Computed values

Within r2SCAN+U, Fe2GeO5 (space group P-1) is found to have a unit cell volume of 354.2 Å³, a number of atoms in the cell of 32 and a volume per atom of 11.07 Å³.
TaNb4W4 (space group I4/mmm) was studied in r²SCAN, where its conventional cell volume (Z = 2) equals 304.9 Å³.
RuGa3 (space group P42/mnm) was studied in r²SCAN, where its unit cell volume equals 281.0 Å³ and its number of formula units Z equals 4.
Within GGA-PBEsol, Zn4ScAlO7 (space group P63/mmc) is found to have a unit cell volume of 293.6 Å³, a number of formula units Z of 2 and a volume per atom of 11.29 Å³.
Fr2SrCdAt6 (space group P-3m1) was studied in r2SCAN+rVV10, where its conventional cell volume (10 atoms) equals 483.6 Å³.
Within PBEsol+D3(BJ), Cs2KRbTe2 (space group P-4m2) is found to have a unit cell volume of 295.0 Å³, a number of atoms in the cell of 6 and a volume per atom of 49.16 Å³.
Ag8Hg16In7TcSe32 (space group P1) was studied in r2SCAN+rVV10, where its unit cell volume (Z = 1) equals 1784 Å³ and its volume per atom equals 27.87 Å³.
Hf2ZrS6 (space group R-3) was studied in optB88-vdW, where its unit cell volume (hexagonal axes) equals 606.3 Å³ and its number of atoms in the cell equals 27.
Within GGA-PBEsol, PdAl3 (space group Cmcm) is found to have a cell volume of 252.0 Å³ and a number of formula units Z of 4.
Within r²SCAN, SrCaCd2O4 (space group Cmmm) is found to have a cell volume V of 226.4 Å³ and a number of formula units Z of 2.
Within revTPSS, SrGaAs (space group P3m1) is found to have a volume of the unit cell (Z = 1) of 77.26 Å³ and a volume per atom of 25.75 Å³.
NaBaScWO6 (space group F-43m) was studied in MACE-MPA-0 (machine-learned potential), where its cell volume V (40 atoms) equals 544.9 Å³ and its volume per atom equals 13.62 Å³.
V3Mo2 (space group Fmmm) was studied in r2SCAN+SOC, where its unit cell volume equals 281.6 Å³ and its number of formula units Z equals 4.
Rb2CaH4 (space group I4/mmm) was studied in r²SCAN, where its volume of the conventional unit cell equals 296.8 Å³ and its number of formula units Z equals 2.
Within r2SCAN+U, FeSb3(PO4)4 (space group Pm) is found to have a conventional cell volume of 321.4 Å³ and a number of formula units Z of 1.
Pd3PtAg2S6 (space group P-3m1) was studied in r²SCAN, where its cell volume V (12 atoms) equals 222.9 Å³ and its volume per atom equals 18.58 Å³.